According to r²SCAN+SOC, p-type transport in HgAsP (space group R3m, No. 160) (remark: The undoped crystal's own electrons and holes change the coefficient by 10 μV/K or more up to 10¹⁸ per cm³ at 600 K and up to 10¹⁹ at 900 K, and the second set's often at heavier doping and lower temperature too. Those values, of which some even have their sign reversed, hang on the gap, and on giving electrons and holes the same relaxation time. r2SCAN usually makes a gap too narrow. HSE06 gives these bands a gap of 0.70 eV) has a Seebeck coefficient at 600 K (doping 1e+18 per cm³) of 283 μV/K, a Seebeck coefficient at 600 K (doping 1e+19 per cm³) of 394 μV/K, a Seebeck coefficient at 600 K (doping 1e+20 per cm³) of 204 μV/K and a Seebeck coefficient at 600 K (doping 1e+21 per cm³) of 49 μV/K.
At the r²SCAN+SOC level, p-type transport in AlY<sub>2</sub>F<sub>9</sub> (space group P-3m1, No. 164) (remark: The holes are so heavy that they may hop rather than move in bands, which the calculation assumes) shows a Seebeck coefficient at 600 K (doping 1e+18 per cm³) of 863 μV/K, a Seebeck coefficient at 600 K (doping 1e+19 per cm³) of 664 μV/K, a Seebeck coefficient at 600 K (doping 1e+20 per cm³) of 466 μV/K and a Seebeck coefficient at 600 K (doping 1e+21 per cm³) of 267 μV/K.
At the r²SCAN+SOC level, free carriers (electrons) in A-type Pm<sub>2</sub>O<sub>3</sub> shows a Seebeck coefficient at 600 K (doping 1e+18 per cm³) of -616 μV/K, a Seebeck coefficient at 600 K (doping 1e+19 per cm³) of -418 μV/K, a Seebeck coefficient at 600 K (doping 1e+20 per cm³) of -228 μV/K and a Seebeck coefficient at 600 K (doping 1e+21 per cm³) of -95 μV/K.
According to HSE06+SOC, holes in BaMgSiO4 (space group P63) (remark: The holes are so heavy that they may hop rather than move in bands, which the calculation assumes) has a Seebeck coefficient at 600 K (doping 1e+18 per cm³) of 838 μV/K, a Seebeck coefficient at 600 K (doping 1e+19 per cm³) of 640 μV/K, a Seebeck coefficient at 600 K (doping 1e+20 per cm³) of 442 μV/K and a Seebeck coefficient at 600 K (doping 1e+21 per cm³) of 245 μV/K.